First-principles data

interface between crystalline HfNbC2 and a-HfO2, interfacial oxygen 7 nm⁻² / r2SCAN with HSE06 band edges (remark: a learned potential made the glass; doubtful) / hole injection barrier: 3.938 eV
interface between crystalline ReZr and a-ZrO2, interfacial oxygen 2 nm⁻² / r2SCAN with HSE06 band edges (remark: a learned potential made the glass; doubtful) / hole injection barrier: 4.161 eV
Si(100)–a-AlN interface / r2SCAN with hybrid band edges (remark: a learned potential made the glass; doubtful; this method failed its lab check) / valence-edge offset (barrier for holes): 1.98 eV [experiment: the interface of Si with AlN: valence band offset 2.8 eV (in size, film, XPS)]
interface between Ir3Zr and a-SiO2 / r2SCAN with HSE06 band edges (remark: a learned potential made the glass; doubtful) / hole injection barrier: 4.905 eV
Ni3Si on amorphous HfO2 / r2SCAN with HSE06 band edges (remark: a learned potential made the glass; doubtful) / hole injection barrier: 3.676 eV
interface between crystalline TiZrN2 and a-Al2O3, interfacial oxygen 7 nm⁻² / r2SCAN with HSE06 band edges (remark: a learned potential made the glass; doubtful) / hole injection barrier: 2.994 eV
ML PbI2 supported on NiSi2(110) / r2SCAN+rVV10 with HSE06 band edges (remark: this method failed a lab check: a barrier's change between two contacts, against spectra) / hole injection barrier: 2.286 eV
monolayer BiOI on Cu(110) / r2SCAN+rVV10 with HSE06 band edges (remark: this method failed a lab check: a barrier's change between two contacts, against spectra) / hole injection barrier: 2.68 eV
interface between largely disordered Ba3Cd and a-ZrO2, interfacial oxygen 4.5 nm⁻² / r2SCAN with HSE06 band edges (remark: a learned potential made the glass; doubtful) / hole injection barrier: 4.451 eV
4H-SiC–a-GaScO3 interface / r2SCAN with hybrid band edges (remark: a learned potential made the glass) / valence-edge offset (barrier for holes): 2.14 eV
amorphous B0.9Al0.1O1.5 on GaN / r2SCAN with hybrid band edges (remark: a learned potential made the glass) / valence-edge offset (barrier for holes): 2.291 eV
Au3La on amorphous HfO2 / r2SCAN with HSE06 band edges (remark: a learned potential made the glass; doubtful) / hole injection barrier: 4.195 eV
4H-SiC–a-Ba0.5Ti0.5O0.91N0.39 interface / r2SCAN with hybrid band edges (remark: a learned potential made the glass) / valence-edge offset (barrier for holes): 0.747 eV
interface between Y3Nb and a-ZrO2 / r2SCAN with HSE06 band edges (remark: a learned potential made the glass; doubtful) / hole injection barrier: 4.376 eV
CsCl-type HoRh(100) contact to orthorhombic Bi2SiO5(100) / r2SCAN+rVV10 with HSE06 band edges (remark: this method failed a lab check: a barrier's change between two metals on one substrate; 4f levels left out) / hole injection barrier: 2.40 eV
interface between crystalline HfAlC2 and a-ZrO2, interfacial oxygen 2 nm⁻² / r2SCAN with HSE06 band edges (remark: a learned potential made the glass; doubtful) / hole injection barrier: 4.367 eV
interface between Hf3Ga and a-HfO2 / r2SCAN with HSE06 band edges (remark: a learned potential made the glass; doubtful) / hole injection barrier: 4.26 eV
GaN–a-Al0.6Pr0.4O1.5 interface / r2SCAN with hybrid band edges (remark: a learned potential made the glass; 4f levels left out) / valence-edge offset (barrier for holes): 1.15 eV
interface between Cu3La and a-Al2O3 / r2SCAN with HSE06 band edges (remark: a learned potential made the glass; doubtful) / hole injection barrier: 4.941 eV
crystalline IrRh on amorphous ZrO2 with 4.5 O/nm² between them / r2SCAN with HSE06 band edges (remark: a learned potential made the glass; doubtful) / hole injection barrier: 2.517 eV
interface between Nb3Zr and a-SiO2 / r2SCAN with HSE06 band edges (remark: a learned potential made the glass; doubtful) / hole injection barrier: 5.572 eV
largely disordered BaW on amorphous ZrO2 with 4.5 O/nm² between them / r2SCAN with HSE06 band edges (remark: a learned potential made the glass; doubtful) / hole injection barrier: 4.393 eV
interface between crystalline Ti3YN4 and a-HfO2, interfacial oxygen 4.5 nm⁻² / r2SCAN with HSE06 band edges (remark: a learned potential made the glass; doubtful) / hole injection barrier: 3.368 eV
interface between Ir3Zn and a-Al2O3 / r2SCAN with HSE06 band edges (remark: a learned potential made the glass; doubtful) / hole injection barrier: 4.041 eV
W3Ti on amorphous SiO2 / r2SCAN with HSE06 band edges (remark: a learned potential made the glass; doubtful) / hole injection barrier: 5.324 eV
interface between crystalline CrRu and a-HfO2, interfacial oxygen 4.5 nm⁻² / r2SCAN with HSE06 band edges (remark: a learned potential made the glass; doubtful) / hole injection barrier: 3.363 eV
hexagonal NbAu2(10-10) contact to orthorhombic PbBr2(001) / r2SCAN+rVV10 with HSE06 band edges (remark: this method failed a lab check: a barrier's change between two metals on one substrate) / hole injection barrier: 3.01 eV
Y3Cu on amorphous ZrO2 / r2SCAN with HSE06 band edges (remark: a learned potential made the glass; doubtful) / hole injection barrier: 4.34 eV
4H-SiC–a-Ge2Y2O7 interface / r2SCAN with hybrid band edges (remark: a learned potential made the glass) / valence-edge offset (barrier for holes): 2.686 eV
interface between CoSn and a-ZrO2 / r2SCAN with HSE06 band edges (remark: a learned potential made the glass; doubtful) / hole injection barrier: 3.608 eV
interface between crystalline Cr and a-HfO2 / r2SCAN with HSE06 band edges (remark: a learned potential made the glass; doubtful) / hole injection barrier: 3.951 eV
ML Bi2Te3 supported on PdTe2 / r2SCAN+rVV10 with HSE06 band edges (remark: this method failed a lab check: a barrier's change between two contacts, against spectra) / hole injection barrier: 1.00 eV